r²SCAN gives tetragonal intermetallic La2CuIn (No. 123) a width of the hyperbolic frequency range of 0.00 eV and a mean imaginary dielectric constant ε₂ due to interband transitions at wavelengths of 800 to 2500 nm of 31. r²SCAN gives tetragonal intermetallic Zr5NbRu4 (No. 123) a compression modulus of 174 GPa. HSEsol gives orthorhombic Cs2RbNbSe4 (cesium rubidium niobium selenide) (No. 62) a calculated lowest direct bandgap of 2.97 eV, a calculated SOC-corrected band gap of 2.94 eV, a calculated density of 4.18 g/cm³ and a signed distance to the hull of all other phases (positive above) of 7 meV/atom. r²SCAN gives tetragonal CaFeAuP (calcium iron gold phosphide) (No. 129) a resistivity–mean free path product along the worst axis of 52.5 ×10⁻¹⁶ Ω m². r²SCAN with HSE06 band edges predicts that lithium on the zinc site in kesterite-type copper zinc germanium sulfide has a (0/−) acceptor level above the valence band of 0.07 eV and a (0/−) acceptor level below the conduction band of 1.83 eV. r²SCAN+U predicts that MgFeGe2O6 (C2/c) has an electron effective mass me* at 9° from c of 0.35 mₑ and a me* perpendicular to that axis of 0.40 mₑ. r²SCAN predicts that a-HfZrON (22.1 at.% Hf, 15.3 at.% Zr, 38.2 at.% O and 24.4 at.% N) (remark: a learned potential made the glass) has a dielectric constant κ (static) of 24.142. r²SCAN+rVV10 predicts that Cd2Ga3P3Se2 (Cmc21) (no spin) has a calculated Eg of 0.77 eV.